Compound	Symmetry	System	Theory	Remark	Result
BaSnN2	I-42d	-	DFT-r2SCAN	-	hole mass (harmonic mean over directions) 1.353 m_e
ScB₃N₄	Amm2, #38	-	DFT-PBEsol	-	hole mass (harmonic mean over directions) 1.153 m_e
Al₂BeTeSe₃	P1, #1	-	DFT-PBEsol	doubtful	hole mass (harmonic mean over directions) 0.360 m_e
MoSeTe	Cm, #8	-0.5% (100) biaxial strain	r²SCAN+rVV10	-	hole mass (harmonic mean over directions) 1.255 m_e; energy relative to the unstrained cell 0.771 meV/atom; mean in-plane stress, positive in tension -0.935 GPa